r2SCAN+rVV10 predicts that amorphous Al47Ti30Hf15Lu8 oxide (remark: a learned potential made the glass) has a density ρ of 5.152 g/cm^3, a Young's modulus E of 142 GPa, an avg. CN of cations of 5.38, an average bond length d_avg of 1.954 Å and a formation energy per atom of -3.38 eV atom⁻¹.

PBEsol gives Ba₃La₆CoCu₂ (P3̄1m) a density ρ of 5.497 g/cm^3, a mean distance to the closest neighbouring atom of 3.085 Å, a unit cell dimension a of 7.248 Å, a c-axis lattice parameter of 9.505 Å, a mean bond length at the Co site for 6-fold coordination of 2.719 Å and a mean bond length at the Cu site for 6-fold coordination of 2.900 Å.

r2SCAN gives Zr₉SiTe₁₅ (P3m1) a density ρ of 5.97 g/cm^3, an E_hull (compound itself excluded from the hull) of 96 meV/atom, a cohesive energy (E_coh) of 4.56 eV atom⁻¹ and an electronic density of states at the Fermi level N(EF) of 0.27 per eV per atom.

PBEsol predicts that Ba₅Sb₄Te₃ (P3̄m1) has a density ρ of 5.58 g/cm^3, an E_hull (compound itself excluded from the hull) of 46 meV/atom and an electronic density of states at the Fermi level N(EF) of 0.12 per eV per atom.

r2SCAN+rVV10 predicts that Cs2CaPt2 (Ibam) has a density ρ of 6.34 g/cm^3, an E_hull (compound itself excluded from the hull) of 368 meV/atom and a cohesive energy (E_coh) of 3.42 eV atom⁻¹.

r2SCAN predicts that CsNi₂Ge₂ (I4/mmm) has a density ρ of 5.69 g/cm^3, an E_hull (compound itself excluded from the hull) of 120 meV/atom, a cohesive energy (E_coh) of 3.71 eV atom⁻¹ and an electronic density of states at the Fermi level N(EF) of 0.52 per eV per atom.

r2SCAN predicts that Ca₃Rh₄Ge₄ (I4̄3m) has a density ρ of 6.32 g/cm^3, an E_hull (compound itself excluded from the hull) of 19 meV/atom, a cohesive energy (E_coh) of 4.79 eV atom⁻¹ and an electronic density of states at the Fermi level N(EF) of 0.38 per eV per atom.

r2SCAN+U gives LaCuO₃ (Pbcm) a density ρ of 5.98 g/cm^3 and an E_hull (compound itself excluded from the hull) of 25 meV/atom.